Computed values

Within PBE, trigonal InScN2 (P3m1, No. 156) is found to have a conventional cell volume of 61.82 Å³ and a number of formula units Z of 1. Within HSE06, cubic InCuZr6 (Pm-3, No. 200) is found to have a unit cell volume (Z = 1) of 170.4 Å³. Within r2SCAN, monoclinic AlCa2Si (P21/m, No. 11) is found to have a cell volume of 208.8 Å³, a number of atoms in the cell of 8 and a volume per atom of 26.10 Å³. cubic Pd2CaSr (Fm-3m, No. 225) was studied in r2SCAN, where its unit cell volume equals 376.2 Å³ and its number of formula units Z equals 4. orthorhombic UCrS3 (Pnma, No. 62) was studied in r2SCAN, where its conventional cell volume equals 395.8 Å³ and its number of formula units Z equals 4. orthorhombic Ni5Ag (Cmmm, No. 65) was studied in PET-OMat-S (machine-learned potential), where its unit cell volume (12 atoms) equals 142.6 Å³. Within r2SCAN, tetragonal V2La3N6 (I4/mmm, No. 139) is found to have a unit cell volume (Z = 2) of 304.3 Å³ and a volume per atom of 13.83 Å³. rhombohedral TaAgO3 (R-3c, No. 167) was studied in CHGNet 0.3.0 (machine-learned potential), where its unit-cell volume (hexagonal axes) equals 374.3 Å³ and its number of formula units Z equals 6.